First-principles data

- In2Ga5P2As5 in P1, germanium atom occupying an indium lattice site (Ge(In)) (next to 4 As), 1 in 4: DFT (PBEsol) (remark: doubtful) ΔE_sub 0.90 eV
- P4/nmm ZrS(001) on Ia-3 Y2O3(110): r2SCAN+rVV10 (remark: this method failed a lab check: work of separation) interface separation energy 0.77 J m⁻²
- La6CrGe2S14 in P1: r2SCAN meta-GGA ΔE to next VB (same spin) 1.11 eV
- Y8Ga3Te4Se in R-3m: r2SCAN+rVV10 ε′(633 nm) 3.1, Im(ε) at 633 nm 8.6
- Ti6N in C2/m, hafnium atom occupying a titanium lattice site (Hf(Ti)), 1 in 24: r2SCAN meta-GGA ΔE_sub 0.21 eV
- Y2RhIr3Ga4 in P-4m2: r2SCAN meta-GGA ΔHf -0.83 eV/atom
- bismuth silicon oxide in I23: HSE06 hybrid DFT ΔHf -1.30 eV/atom
- Na3Tl3MgI8 in R-3m: r2SCAN+rVV10 Tl 6s orbital occupancy per atom 2.0, normalized first moment of the occupied Tl 6s projected density of states about the VBM -4.17 eV, Tl 6p orbital occupancy per atom 0.9, I 5p orbital occupancy per atom 5.5, normalized first moment of the occupied I 5p projected density of states about the VBM -1.75 eV